r²SCAN+U predicts that O4TaV (P-421m) has an average volume per atom of 11.1 Å³/atom.
Boltzmann equation in r²SCAN gives pyrochlore Ge2O7Y2 (temperature: 300) an average lattice thermal conductivity at 300 K from the Boltzmann transport equation with r2SCAN of 7.67 W m-1 K-1, a lattice thermal conductivity along the least conductive direction at 300 K (r2SCAN) of 7.70 W m-1 K-1, a highest-to-lowest directional ratio of lattice thermal conductivity κl at 300 K obtained by solving the BTE with r2SCAN force constants of 1.00, a r2SCAN Boltzmann-equation mean phonon linewidth relative to frequency at 300 K of 2.30 % and a proportion of κL due to wave-like phonon tunnelling at 300 K (Boltzmann equation, r2SCAN) of 7.67 %.
HSE06 predicts that FeBrF3 (P21) has a largest unsigned sphere-projected magnetic moment among iron sites of 3.87 Bohr magnetons and a largest unsigned sphere-projected magnetic moment among fluorine sites of 0.25 Bohr magnetons.
When O4VZn2 (Fd-3m) is measured, the density is 5200 kg/m³. r²SCAN+U gives O4VZn2 (Imma) a G-modulus of 62.6 GPa, a modulus of elasticity of 168 GPa, a Poisson's ratio of 0.35, a D_calc of 5.52 g/cm^3, an inverse volume compressibility of 181 GPa and a universal elastic anisotropy (AU) of 0.61.